{"compound": "InBiSe₃", "space_group": "R3m, no. 160", "method": "DFT (r2SCAN)", "fixed-lattice dE_CBM/dT at 300 K [meV/K]": -0.22, "ZPR_c at fixed lattice constants [meV]": -26, "electron–phonon renormalisation of the conduction band minimum at 300 K with fixed lattice parameters [meV]": -80}
{"compound": "chalcopyrite SnZnP₂", "space_group": "I-42d, no. 122", "method": "DFT (r2SCAN)", "valence band edge slope dE_v/dT at 300 K with fixed lattice parameters [meV/K]": 0.10, "ZPR_v at fixed lattice constants [meV]": 21, "VBM renormalization at 300 K without thermal expansion [meV]": 40}
{"compound": "Cd₂SiAs₄", "space_group": "Pnma, no. 62", "method": "DFT (r2SCAN)", "valence band edge slope dE_v/dT at 300 K with fixed lattice parameters [meV/K]": 0.05, "ZPR_v at fixed lattice constants [meV]": 9, "VBM renormalization at 300 K without thermal expansion [meV]": 20}
{"compound": "C", "space_group": "Fd-3m, no. 227", "method": "DFT (r2SCAN)", "fixed-lattice dE_CBM/dT at 300 K [meV/K]": -0.06, "ZPR_c at fixed lattice constants [meV]": -200, "electron–phonon renormalisation of the conduction band minimum at 300 K with fixed lattice parameters [meV]": -206}
{"compound": "Al2SbAs", "space_group": "P-4m2", "method": "DFT (r2SCAN)", "valence band edge slope dE_v/dT at 300 K with fixed lattice parameters [meV/K]": 0.18, "ZPR_v at fixed lattice constants [meV]": 30, "VBM renormalization at 300 K without thermal expansion [meV]": 69}